Calculations on a-Mg0.7Nb0.3O1.24N0.14 deposited on GaN with r²SCAN (remark: a learned potential made the glass) yield a gate insulator density ρ_ins of 3.765 g/cc and a gate dielectric optical permittivity ε_opt of 3.738.

With r²SCAN, we obtain for amorphous Si2Y2O7 on GaN (remark: a learned potential made the glass) a gate insulator density ρ_ins of 3.715 g/cc and a gate dielectric optical permittivity ε_opt of 2.924.